With rVV10, we obtain for Sn3GeS6Se2 in P3m1, No. 156 a lowest optical phonon at the zone centre (negative if imaginary) of 17.67 cm⁻¹.

With PBEsol, we obtain for KCuO in I4/mmm, No. 139 ((001) plane strained biaxially by +3%, remaining dimensions unchanged) a lowest optical phonon at the zone centre (negative if imaginary) of 63.72 cm⁻¹.

With r2SCAN+U+rVV10 shifted to the HSE06 gap, we obtain for Fe2RuBr8 in C2/m an onset of direct absorption at 10 per μm of 1.93 eV and an efficiency of an ideal solar cell 0.5 μm thick by direct absorption of 19.6 %.

With r2SCAN, we obtain for CrFe14Al in P4/mmm a states at the Fermi level per eV per atom of its element (Cr 3d) of 0.64, a states at the Fermi level per eV per atom of its element (Fe 3d) of 0.53 and a states at the Fermi level per eV per atom of its element (Al 3p) of 0.25.

Calculations on caesium tetrachloropalladate(II) (Cs2PdCl4) in P4/mmm, No. 123 with r2SCAN+rVV10 yield an electrons per atom (filled shells, Cs 5p) of 6.0, a band centre from the valence band top (filled shells, Cs 5p) of -6.59 eV, an electrons per atom (filled shells, Pd 4d) of 8.8, a band centre from the valence band top (filled shells, Pd 4d) of -1.33 eV, an electrons per atom (filled shells, Cl 3p) of 5.6 and a band centre from the valence band top (filled shells, Cl 3p) of -2.03 eV.

Calculations on Ba(SCN)Cl·H2O in Pnma, No. 62 with r2SCAN+rVV10 shifted to the HSE06 gap yield a refractive index at long wavelengths of 1.79, an electronic permittivity of 3.20, a refractive index at 589 nm of 1.82, a birefringence at long wavelengths of 0.281, a birefringence at 589 nm of 0.312 and a Abbe number of 34.

With PBEsol, we obtain for Hf2TaC2 in C2/c, No. 15 a shear modulus of 137 GPa and a Young's modulus of 337 GPa.

With r2SCAN+U, we obtain for Mn5V(PO4)6 in P1, No. 1 a mean Bader basin volume (Mn) of 9.1 Å³, a mean Bader basin volume (V) of 6.7 Å³, a mean Bader basin volume (P) of 2.8 Å³ and a mean Bader basin volume (O) of 15.1 Å³.